DFT results

When a neutral P vacancy in Al2SbP (I-42d) (P-rich) is calculated with r2SCAN+rVV10, the ΔE_f is 4.2 eV. When V_Cu× in CuBSeS (Cc) (at the Cu-rich extreme) is calculated with r²SCAN, the ΔE_f is 0.0 eV.